| Crystal | Space group | Theory | σSH (r2SCAN) [ħ/e S/cm] | Unconventional spin Hall conductivity (r²SCAN, spin polarisation along the spin flow) [ħ/e S/cm] |
|---|---|---|---|---|
| triclinic Pd4Pt16As5Se11 | P1, no. 1 | r²SCAN, intrinsic part, bands filled at 300 K | 303 | 541 |